Computed values

Q: What does r²SCAN+rVV10 give for Y2BiTe4 (Imma)?
A: The spectral width of the transparent region above the lowest plasmon frequency is 0.00 eV, the width of the photon-energy range with indefinite permittivity is 0.38 eV, the chroma is 2, the CIELAB lightness is 63, the CIE a* is -1 and the b* component in CIE L*a*b* color space is -2.

Q: What does r2SCAN give for NdLa2Te3 (P-62m)?
A: The spectral width of the transparent region above the lowest plasmon frequency is 0.42 eV, the width of the photon-energy range with indefinite permittivity is 0.00 eV, the chroma is 8, the CIELAB lightness is 55, the CIE a* is 0.00 and the b* component in CIE L*a*b* color space is -8.